Calculated properties

According to r2SCAN+U, Ac3Be2CrO8 in P-3m1 has a total spin moment of 0.00 μB/formula unit. According to r2SCAN, orthorhombic NaNi<sub>4</sub>O<sub>8</sub> in Cmcm, No. 63 (remark: the magnetic order is undecided) has a net magnetic moment of 1.00 μB per formula unit.